MS-PBEl predicts that tetragonal Zr4AuCu [I422] has an electronic density of states near the Fermi level (within about 0.2 eV) of 1.316 states/eV per atom.